Computed values

HSE06 gives NaSb (I41/acd) a crystal density of 4.00 g/cc and a signed distance to the hull of all other phases (positive above) of 26 meV/atom. In the lab, NaSb (monoclinic, P21/c) shows a density of 4.03 g/cm³ (calculated density).

PBEsol predicts that tetragonal intermetallic TiWAl2 (No. 123) (at the lattice parameters of TiCuAl2) has a min. optical phonon freq. at Γ (imag. as negative) of 164.7 cm^-1.